Calculations on SmOs2B2 [Fddd] with r²SCAN yield a field gradient Vzz (B) of -1.38 ×10²¹ V/m², a field gradient's asymmetry (B) of 0.63, a quadrupole coupling size (B) of 1.35 MHz and a highest NQR line (B) of 0.719 MHz.
With HSE, we obtain for SrGaSb [Pnma] a calculated band gap with spin-orbit coupling of 0.00 eV.